{"compound": "MgCr3S6O24", "space_group": "R3, rhombohedral", "method": "r2SCAN", "shortest S–O bond length [Å]": 1.44, "shortest Cr–O bond length [Å]": 1.90, "shortest Mg–O bond length [Å]": 2.03}
{"compound": "Pd4SbAs", "space_group": "Cmc21, orthorhombic", "method": "r2SCAN", "shortest Pd–As bond length [Å]": 2.54, "shortest Pd–Sb bond length [Å]": 2.62}
{"compound": "ZnAu2Ba4", "space_group": "Cm, monoclinic", "method": "r2SCAN", "shortest Au–Zn bond length [Å]": 2.99, "shortest Ba–Au bond length [Å]": 3.31, "shortest Ba–Zn bond length [Å]": 3.31, "shortest Au–Au bond length [Å]": 3.33}
{"compound": "RuLaCa2C4", "space_group": "C2/m, monoclinic", "method": "r2SCAN", "shortest C–C bond length [Å]": 1.30, "shortest Ru–C bond length [Å]": 2.00, "shortest Ca–C bond length [Å]": 2.52, "shortest La–C bond length [Å]": 2.85}
{"compound": "Pd9BiSb2", "space_group": "P4/mmm", "method": "r2SCAN", "shortest Pd–Sb bond length [Å]": 2.82, "shortest Pd–Pd bond length [Å]": 2.83, "shortest Pd–Bi bond length [Å]": 2.87}
{"compound": "La4PN2", "space_group": "Cmcm, orthorhombic", "method": "r2SCAN", "shortest La–N bond length [Å]": 2.39, "shortest La–P bond length [Å]": 2.92}
{"compound": "SnScAgSe3", "space_group": "Cmcm, orthorhombic", "method": "r2SCAN", "shortest Ag–Se bond length [Å]": 2.52, "shortest Sc–Se bond length [Å]": 2.71, "shortest Sn–Se bond length [Å]": 2.75}
{"compound": "Rh2CaSrSi2", "space_group": "P4mm, tetragonal", "method": "r2SCAN", "shortest Rh–Si bond length [Å]": 2.38, "shortest Ca–Si bond length [Å]": 3.09, "shortest Sr–Si bond length [Å]": 3.23}